Within DFT-LDA, Co3Cu2 in Immm is found to have a volume of the conventional unit cell (10 atoms) of 103.6 Å³.